Q: What does PET-MAD-S 1.6 (machine-learned potential) give for vacancy-ordered double perovskite Cs2TeCl6 [Fm-3m]?
A: The conventional cell volume is 1173 Å³ and the number of atoms in the cell is 36.

Q: What does PET-MAD-S 1.6+D3(BJ) (machine-learned potential) give for rhombohedral KYS2 [R-3m, No. 166]?
A: The conventional cell volume (hexagonal axes, 12 atoms) is 305.0 Å³ and the volume per atom is 25.42 Å³.

Task: estimate the r²SCAN result for orthorhombic LiNbO3 [Pnma, No. 62].
Answer: conventional cell volume (20 atoms) 203.4 Å³

Task: estimate the SevenNet-0 (machine-learned potential) result for monoclinic Be2ZnCdTe4 [Pc, No. 7].
Answer: conventional cell volume 438.7 Å³, number of atoms in the cell 16 and volume per atom 27.42 Å³

Q: What does DFT-LDA give for trigonal KAgF2 [P-3m1, No. 164]?
A: The conventional cell volume is 61.60 Å³, the number of atoms in the cell is 4 and the volume per atom is 15.40 Å³.

Q: What does PW91 give for trigonal InGaAlAs3 [P3m1, No. 156]?
A: The conventional cell volume (Z = 1) is 155.8 Å³.

Q: What does r²SCAN give for tetragonal NiCu6Zn [P4/mmm, No. 123]?
A: The conventional cell volume is 92.34 Å³ and the number of formula units Z is 1.

Q: What does PET-OMat-S (machine-learned potential) give for orthorhombic Sc3In2N5 [Immm, No. 71]?
A: The conventional cell volume is 242.8 Å³ and the number of formula units Z is 2.

Task: estimate the r²SCAN result for Chevrel phase LuMo6S8.
Answer: conventional cell volume (hexagonal axes, 45 atoms) 809.1 Å³ and volume per atom 17.98 Å³

Task: estimate the PET-OMAD-S (machine-learned potential) result for tetragonal In3AuAs4 [I-42m, No. 121].
Answer: conventional cell volume (Z = 2) 434.2 Å³

Q: What does HSE give for monoclinic NaSbS2 [Pc, No. 7]?
A: The conventional cell volume is 404.0 Å³ and the number of atoms in the cell is 16.

Task: estimate the PET-OMAD-S (machine-learned potential) result for CoNi2Si6 [I4/mmm].
Answer: conventional cell volume (18 atoms) 229.8 Å³

Task: estimate the r2SCAN+rVV10 result for trigonal AgScTi2Te6 [P-31m, No. 162].
Answer: conventional cell volume 271.0 Å³ and number of atoms in the cell 10

Task: estimate the HSE result for Ti3SnO8 [C222].
Answer: conventional cell volume (Z = 2) 286.0 Å³

Task: estimate the PBEsol+SOC result for cubic RbTaO3 [Pm-3m, No. 221].
Answer: conventional cell volume (Z = 1) 65.40 Å³ and volume per atom 13.08 Å³

Q: What does r²SCAN give for HfAuZn [P63/mmc]?
A: The conventional cell volume (6 atoms) is 107.3 Å³.